Calculated properties

triclinic HgGeF3 (space group P-1) by r2SCAN+rVV10 shifted to the HSE06 gap => static refractive index n(0) 2.38, high-frequency dielectric constant 5.67, index of refraction at 589 nm 2.33, Δn (long-wavelength limit) 1.439, 589 nm birefringence 1.706, direct absorption edge (α = 1 μm⁻¹) 1.46 eV
monoclinic Cs2TeS4 (space group C2/m) by r2SCAN+rVV10 shifted to the HSE06 gap => static refractive index n(0) 2.46, high-frequency dielectric constant 6.03, index of refraction at 589 nm 2.87, Δn (long-wavelength limit) 0.700, 589 nm birefringence 1.137, direct absorption edge (α = 1 μm⁻¹) 2.43 eV
orthorhombic Cs2CuPS4 (space group Fddd) by r2SCAN+rVV10 shifted to the HSE06 gap => static refractive index n(0) 2.00, high-frequency dielectric constant 4.02, index of refraction at 589 nm 2.07, Δn (long-wavelength limit) 0.153, 589 nm birefringence 0.179, Abbe number (νd) 20
monoclinic Cs2Ba2PuO6 (space group C2/m) by r2SCAN shifted to the HSE06 gap => static refractive index n(0) 1.84, high-frequency dielectric constant 3.38, index of refraction at 589 nm 1.89, Δn (long-wavelength limit) 0.078, 589 nm birefringence 0.092, direct absorption edge (α = 1 μm⁻¹) 2.67 eV
spinel Lu2CdSe4 by r2SCAN+rVV10 shifted to the HSE06 gap => static refractive index n(0) 2.53, high-frequency dielectric constant 6.40, index of refraction at 589 nm 2.69, direct absorption edge (α = 1 μm⁻¹) 1.66 eV, computed absorption edge offset above Eg 0.15 eV, direct absorption edge (α = 10 μm⁻¹) 3.54 eV
Ca4NdO(BO3)3 (space group Cm) by r2SCAN shifted to the HSE06 gap => static refractive index n(0) 1.72, high-frequency dielectric constant 2.95, index of refraction at 589 nm 1.74, Δn (long-wavelength limit) 0.028, 589 nm birefringence 0.028, Abbe number (νd) 57
trigonal CsV(SO4)2 (space group P-3) by r2SCAN+U shifted to the HSE06 gap => static refractive index n(0) 1.64, high-frequency dielectric constant 2.69, index of refraction at 589 nm 1.66, Δn (long-wavelength limit) 0.008, 589 nm birefringence 0.011, Abbe number (νd) 40
(BIBr2)(BI3) (space group Pm) by r2SCAN+rVV10 shifted to the HSE06 gap => static refractive index n(0) 1.94, high-frequency dielectric constant 3.78, index of refraction at 589 nm 2.01, Δn (long-wavelength limit) 0.336, 589 nm birefringence 0.390, Abbe number (νd) 18
monoclinic C8H2ClIN2S2Se2 (space group Pc) by r2SCAN+rVV10 shifted to the HSE06 gap => static refractive index n(0) 2.17, high-frequency dielectric constant 4.71, index of refraction at 589 nm 2.47, Δn (long-wavelength limit) 0.444, 589 nm birefringence 0.713, direct absorption edge (α = 1 μm⁻¹) 2.37 eV
orthorhombic Cs2Se3 (space group Cmc2_1) by r2SCAN+rVV10 shifted to the HSE06 gap => static refractive index n(0) 2.22, high-frequency dielectric constant 4.91, index of refraction at 589 nm 2.52, Δn (long-wavelength limit) 0.498, 589 nm birefringence 0.937, direct absorption edge (α = 1 μm⁻¹) 1.77 eV
monoclinic Tl3Sb2AsTe6 (space group C2/m) by r2SCAN+rVV10 shifted to the HSE06 gap => static refractive index n(0) 5.56, high-frequency dielectric constant 30.9, index of refraction at 589 nm 5.82, Δn (long-wavelength limit) 0.178, 589 nm birefringence 0.195, direct absorption edge (α = 1 μm⁻¹) 0.86 eV
AgAuSe (space group Cmcm) by r2SCAN shifted to the HSE06 gap => static refractive index n(0) 2.95, high-frequency dielectric constant 8.72, index of refraction at 589 nm 3.39, Δn (long-wavelength limit) 0.088, 589 nm birefringence 0.111, direct absorption edge (α = 1 μm⁻¹) 1.21 eV